Computed values

Fe₆GaGe (P4/mmm) / DFT-r2SCAN / reflectivity at 450 nm: 51 % / reflectivity at 550 nm: 52 % / reflectivity at 633 nm: 53 % / reflectivity at 650 nm: 52 %
AuSn₆Se₃S₂ (C2/m) / r²SCAN+rVV10 / reflectivity at 450 nm: 58 % / reflectivity at 550 nm: 57 % / reflectivity at 633 nm: 56 % / reflectivity at 650 nm: 56 %
MgPt₂In₄ (R3̄m) / DFT-r2SCAN / reflectivity at 450 nm: 47 % / reflectivity at 550 nm: 68 % / reflectivity at 633 nm: 74 % / reflectivity at 650 nm: 75 %
La₂AgC (Cmcm) / DFT-r2SCAN / reflectivity at 450 nm: 44 % / reflectivity at 550 nm: 53 % / reflectivity at 633 nm: 51 % / reflectivity at 650 nm: 51 %
CaCuAgSi₂ (I4̄m2) / DFT-r2SCAN / reflectivity at 450 nm: 40 % / reflectivity at 550 nm: 35 % / reflectivity at 633 nm: 36 % / reflectivity at 650 nm: 37 %
MgIrSi (Pnma) / DFT-r2SCAN / reflectivity at 450 nm: 40 % / reflectivity at 550 nm: 49 % / reflectivity at 633 nm: 51 % / reflectivity at 650 nm: 50 %
LaScAl2 (P4/mmm) / DFT-r2SCAN / reflectivity at 450 nm: 61 % / reflectivity at 550 nm: 57 % / reflectivity at 633 nm: 62 % / reflectivity at 650 nm: 61 %
Nd2AuP2O (C2/m) / DFT-r2SCAN / reflectivity at 450 nm: 36 % / reflectivity at 550 nm: 38 % / reflectivity at 633 nm: 35 % / reflectivity at 650 nm: 36 %